First-principles data

| Formula | Symmetry | Method | Remark | Result |
|---|---|---|---|---|
| hcp Ag | - | CHGNet 0.3.0 (machine-learned potential) | - | volume of the unit cell (2 atoms) 35.99 Å³ |
| C14H12BBrN2O2 | C2/m | r2SCAN+rVV10 | - | unit cell volume (Z = 4) 1313 Å³; volume per atom 10.26 Å³ |
| LaAg | No. 221 | PET-OMAD-S (machine-learned potential) | - | unit cell volume 53.40 Å³; number of atoms in the cell 2 |
| MgScAlO4 | No. 74 | PET-MAD-S 1.6 (machine-learned potential) | - | conventional cell volume 299.1 Å³; number of atoms in the cell 28 |
| Cd3Hg3Se2Te4 | No. 8 | DFT (PBEsol) | - | volume of the unit cell (24 atoms) 772.3 Å³ |
| NiTiN2 | No. 166 | r2SCAN+rVV10 | - | unit cell volume (hexagonal axes) 110.3 Å³; number of atoms in the cell 12; volume per atom 9.190 Å³ |
| KBaPdAs | No. 62 | DFT (r2SCAN) | - | cell volume V (Z = 4) 450.9 Å³ |
| TiSi3O8 | No. 65 | rigid-ion Morse (force field) | - | volume of the unit cell (24 atoms) 212.6 Å³; volume per atom 8.856 Å³ |
| YCuGa | No. 12 | r2SCAN+rVV10 | - | unit cell volume 223.3 Å³; number of formula units Z 4 |
| YNb4Se8 | P63/mmc | r2SCAN+rVV10 | - | unit cell volume (Z = 2) 596.4 Å³; volume per atom 22.94 Å³ |
| HfZrSi2O8 | No. 3 | SevenNet-l3i5 (machine-learned potential) | - | unit cell volume 139.4 Å³; number of atoms in the cell 12; volume per atom 11.62 Å³ |
| LaPbAlHfO6 | F-43m | DFT-LDA | - | unit cell volume 475.6 Å³; number of atoms in the cell 40 |
| spinel ZnGa2O4 | No. 227 | DFT (PBEsol) | - | conventional cell volume 590.8 Å³; number of formula units Z 8 |
| Na2LiInP2 | No. 115 | PW91 | - | volume of the conventional unit cell (Z = 1) 126.2 Å³; volume per atom 21.03 Å³ |
| CoCu | No. 59 | EAM (force field) | - | cell volume V 45.86 Å³; number of formula units Z 2; volume per atom 11.47 Å³ |
| NiAl3 | No. 166 | DFT-LDA | - | unit cell volume (hexagonal axes) 163.4 Å³; number of formula units Z 3 |
| Hf3Pd2Al3 | No. 189 | DFT (PBEsol) | - | unit cell volume 143.7 Å³; number of atoms in the cell 8 |
| Co3Ni | P2/m | DFT (PBEsol) | - | unit cell volume (Z = 2) 82.75 Å³; volume per atom 10.34 Å³ |
| Lu2TeH4 | No. 166 | mBEEF | doubtful: the cell isn't fully relaxed | unit cell volume (hexagonal axes) 264.5 Å³; number of atoms in the cell 21 |
| Sc6Ti20WC26 | No. 225 | DFT (r2SCAN) | - | unit cell volume 2290 Å³; number of formula units Z 4 |
| CaInNO | Pca21 | DFT (r2SCAN) | - | cell volume V 268.2 Å³; number of atoms in the cell 16; volume per atom 16.76 Å³ |
| C15H11Br2N3Zn | No. 15 | r2SCAN+rVV10 | - | volume of the unit cell 1411 Å³; number of formula units Z 4; volume per atom 11.02 Å³ |
| LiLuF4 | No. 88 | DFT (r2SCAN) | - | unit cell volume 276.5 Å³; number of atoms in the cell 24 |
| Ba2SrIrSe6 | No. 225 | DFT (PBEsol) | - | unit cell volume (40 atoms) 1154 Å³ |